Q: What does DFT-r2SCAN give for NiCo$_{3}$Ti$_{2}$ in R$\bar{3}$m?
A: The ρλ figure of merit along the worst transport axis is 11.8 ×10⁻¹⁶ Ω m² and the current spin polarization is 28 %.

Task: estimate the DFT-r2SCAN result for AlCo$_{4}$Y in P$\bar{6}$m2.
Answer: ρλ figure of merit along the worst transport axis 13.6 ×10⁻¹⁶ Ω m² and current spin polarization 50 %

Task: estimate the DFT-r2SCAN result for BaSrSi2 in Amm2.
Answer: ρλ figure of merit along the worst transport axis 118 ×10⁻¹⁶ Ω m²

Task: estimate the DFT-r2SCAN result for Y$_{6}$PN$_{2}$S$_{3}$ in C2/m.
Answer: ρλ figure of merit along the worst transport axis 29.9 ×10⁻¹⁶ Ω m²

Task: estimate the DFT-r2SCAN result for Ga$_{2}$AgIr$_{2}$MnTi$_{2}$ in P$\bar{4}$m2.
Answer: ρλ figure of merit along the worst transport axis 44.0 ×10⁻¹⁶ Ω m²

Q: What does DFT-r2SCAN give for AlCo$_{8}$Fe$_{4}$Si$_{3}$ in R$\bar{3}$m?
A: The ρλ figure of merit along the worst transport axis is 19.3 ×10⁻¹⁶ Ω m² and the current spin polarization is 100 %.

Q: What does DFT-r2SCAN give for Zn$_{11}$IrY in C2/m?
A: The ρλ figure of merit along the worst transport axis is 20.6 ×10⁻¹⁶ Ω m².

Q: What does DFT-r2SCAN give for In$_{3}$Ni$_{2}$La$_{4}$ in P2/m?
A: The ρλ figure of merit along the worst transport axis is 37.7 ×10⁻¹⁶ Ω m².

Task: estimate the DFT-r2SCAN result for Ir$_{2}$W in Pnma.
Answer: ρλ figure of merit along the worst transport axis 37.4 ×10⁻¹⁶ Ω m²

Task: estimate the DFT-r2SCAN result for Ru$_{4}$Dy$_{3}$Si$_{12}$ in Cmce.
Answer: ρλ figure of merit along the worst transport axis 50.8 ×10⁻¹⁶ Ω m²

Q: What does DFT-r2SCAN give for Nb8Mo in I4/mmm?
A: The ρλ figure of merit along the worst transport axis is 6.24 ×10⁻¹⁶ Ω m².

Task: estimate the DFT-r2SCAN result for Zr2PdAl3 in P63/mmc.
Answer: ρλ figure of merit along the worst transport axis 24.2 ×10⁻¹⁶ Ω m² and current spin polarization -18 %

Q: What does DFT-r2SCAN give for Sn$_{3}$Zr$_{10}$Sb$_{3}$ in P$\bar{6}$2m?
A: The ρλ figure of merit along the worst transport axis is 52.0 ×10⁻¹⁶ Ω m².

Task: estimate the DFT-r2SCAN result for Al$_{13}$Au$_{9}$Ca$_{4}$ in P$\bar{6}$m2.
Answer: ρλ figure of merit along the worst transport axis 37.6 ×10⁻¹⁶ Ω m²

Task: estimate the DFT-r2SCAN result for Pd6ZnAl in Cmmm.
Answer: ρλ figure of merit along the worst transport axis 15.7 ×10⁻¹⁶ Ω m²

Q: What does DFT-r2SCAN give for AgPd$_{6}$Sc in P4/mmm?
A: The ρλ figure of merit along the worst transport axis is 12.8 ×10⁻¹⁶ Ω m².